With DFT (r2SCAN), we obtain for Y2Pt3Al4Ge [P-4m2] a DOS at the Fermi level (SOC included) of 0.50 per eV per atom.